formula  space group  method  result
monoclinic libethenite (Cu2(PO4)(OH))  -  r2SCAN+U  Vzz(H) 3.92 ×10²¹ V/m²; quadrupole asymmetry parameter for hydrogen 0.03; absolute value of eQV_zz/h at the hydrogen nucleus 0.271 MHz; highest ν_NQR(H) 0.205 MHz; Vzz(P) 2.36 ×10²¹ V/m²; quadrupole asymmetry parameter for phosphorus 0.74
Fe6AlB2  Immm  DFT (r2SCAN)  plasma frequency anisotropy ωp,mid/ωp,max along the principal axes 0.93; solar absorptivity of a planar surface 39 %; luminous transmittance in daylight (10 nm film) 22 %; −ε′/ε″ (532 nm) 0.131; R(532 nm) 55 %; reflectivity difference ΔR between polarisations at λ = 532 nm 7 points